With r2SCAN+SOC, we obtain for C7H4O3S in P21/c a valence spin splitting of 0.00 meV, a valence spin splitting coefficient α of 0.00 eV Å, a conduction spin splitting of 0.00 meV and a conduction spin splitting coefficient α of 0.00 eV Å. With r2SCAN+rVV10, we obtain for C16H15N5O in P-1 a mean Bader basin volume (C) of 9.9 Å³, a mean Bader basin volume (H) of 6.4 Å³, a mean Bader basin volume (O) of 18.2 Å³ and a mean Bader basin volume (N) of 11.6 Å³. With DFT-r2SCAN, we obtain for Bi2ZnO6 in P42/mnm an interband ε2 (0.5 eV) of 0.44, an interband ε2 (0.75 eV) of 1.4, an interband ε2 (1 eV) of 2.4, an interband ε2 (1.25 eV) of 2.6, an interband ε2 (1.5 eV) of 2.6 and an interband ε2 (2 eV) of 2.9. With r2SCAN+rVV10, we obtain for Y2SiBr2 in R-3m a distance to the next valence band of 0.00 eV. Calculations on Pm-3m CoGa(110) on P-3m1 La2O3(01-11) with r2SCAN+rVV10 yield a shortest distance across of 1.94 Å and an interface dipole of 1.63 eV. Calculations on Sr2Ni3IrSn4 in P-4m2 with DFT-r2SCAN yield a plasma frequency of 4.14 eV, a rms Fermi velocity of 5.57 ×10⁵ m/s, a resistivity times mean free path of 16.5 ×10⁻¹⁶ Ω m², a lowest plasma frequency of 3.02 eV, a highest plasma frequency of 4.60 eV and a resistivity times mean free path along best axis of 12.9 ×10⁻¹⁶ Ω m². With DFT-r2SCAN, we obtain for Na2LiAlP2 in Cmce a mean phonon frequency (Na) of 148 cm-1, a mean phonon frequency (Li) of 373 cm-1, a mean phonon frequency (Al) of 299 cm-1 and a mean phonon frequency (P) of 245 cm-1. Calculations on CdReO4Cl in C2/m with DFT-r2SCAN yield a distance to the next valence band of 0.08 eV. Calculations on CB electrons in InSn2Br5 in I4/mcm with r2SCAN+SOC yield a highest power factor over relaxation time (with a coefficient of at least 100 microvolt per K, 600 K) of 15 ×10¹⁰ W/(m K² s). With DFT-HSE06, we obtain for a molybdenum interstitial in Si2(CN2)N2 in Aea2 an emission width at 300 K (electron capture at charge +1) of 0.70 eV. With DFT-r2SCAN, we obtain for CoAuSn4 in P4/mmm a wavelength (dip in reflectance) of 620 nm and a reflectance (dip in reflectance) of 59 %. With DFT-r2SCAN, we obtain for NbNiAuZn in P4mm a permittivity at 633 nm (ε1) of -5.9 and a permittivity at 633 nm (ε2) of 17. With DFT-r2SCAN, we obtain for ordered Mg0.5Zn0.5Ni in Fm-3m an absorption of a small sphere in water (400 to 700 nm) of 25 μm²/μm³ and an absorption of a small sphere in water (700 to 1350 nm) of 5.7 μm²/μm³. With r2SCAN+rVV10, we obtain for HgSe in P63/m an interband ε2 (0.5 eV) of 2.4, an interband ε2 (0.75 eV) of 1.9, an interband ε2 (1 eV) of 1.9, an interband ε2 (1.25 eV) of 2.3, an interband ε2 (1.5 eV) of 2.5 and an interband ε2 (2 eV) of 3.5. Calculations on Hf2InN in R3m with r2SCAN-L yield a formation energy of -1.1 eV/atom. With DFT-r2SCAN, we obtain for CaY2 in I4/mmm a formation energy of 0.1 eV/atom. Calculations on CrV2S4 in P-1 with DFT (LDA) yield a magnetic moment of 0.0 μB/atom. Calculations on Ti3TaNb4 in Immm with DFT-r2SCAN yield a sizes of spin moments (with spin-orbit coupling, Ti) of 0.60 μB and a net spin moment (with spin-orbit coupling) of 2.51 μB per formula unit. Calculations on ScAg2Si2 in I4/mmm with optPBE-vdW (remark: without LO-TO splitting) yield a highest zone-center phonon of 510 cm-1. Calculations on CaC2-II in C2/c (on the lattice of EuC2) with HSE12s yield a calculated band gap of 3.8 eV. With r2SCAN+rVV10 with HSE06 band edges, we obtain for the hexagonal molybdenum phosphide (10-11)/silica(101) [P41212] contact (remark: this method failed a lab check: a barrier's change between two metals on one substrate) an electron barrier of 3.62 eV and a hole barrier of 3.93 eV. Calculations on YPt2Si in Cmcm with DFT-r2SCAN yield a resistivity times mean free path along worst axis of 31.4 ×10⁻¹⁶ Ω m². With r2SCAN+rVV10, we obtain for the (001) surface of MgCdZn2Te4 in I-42m (ending in half a plane of Zn over 2 Te) an outer atoms move out from slab middle (Zn) of -1.39 Å. With DFT-r2SCAN, we obtain for Ni13Al2 in P-1 a mean Bader charge (Ni) of -0.31 e and a mean Bader charge (Al) of 2.03 e. Calculations on CrSiS3 in R-3 with r2SCAN+rVV10 yield a mean Bader charge (Cr) of 1.40 e, a mean Bader charge (Si) of 1.99 e and a mean Bader charge (S) of -1.13 e. With DFT-r2SCAN, we obtain for Fr2HgF5 in P4/mmm a nearest neighbours (Hg–F) of 2.09 Å and a nearest neighbours (Fr–F) of 3.25 Å. With DFT-r2SCAN, we obtain for La4PdSn in P21/m a density of 7.04 g/cm³. Calculations on InGa2P2As in I-4m2 (at 0.5 GPa) with DFT-r2SCAN yield a lowest optical phonon at the zone centre (negative if imaginary) of 72.77 cm⁻¹, a mean lattice thermal conductivity at 300 K of 36.60 W/(m K), a lattice thermal conductivity across the c axis at 300 K of 39.97 W/(m K) and a mean lattice thermal conductivity at 300 K with a single isotope of each element of 37.39 W/(m K). With DFT-HSE06, we obtain for LiAlSiS4 in I-4 a calculated band gap of 4.5 eV. With DFT-r2SCAN, we obtain for the Cu(Ca) alloy at 450 K a free energy of segregation to grain boundaries of -1.37 eV, a segregation energy at the deepest site of -1.51 eV and a volume added per dissolved atom of 14.2 Å³. Calculations on Y3Ni3Ir in Cmcm with DFT-r2SCAN yield a states at Fermi level with spin-orbit coupling of 0.63 per eV per atom and a cohesive energy with spin-orbit coupling of 5.10 eV/atom. With r2SCAN+rVV10, we obtain for TlAgPSe3 in P21/c an energy above hull of 0.0 meV/atom, a cohesive energy of 3.15 eV/atom, a density of 6.27 g/cm³ and a formation energy with spin-orbit coupling of -0.261 eV/atom.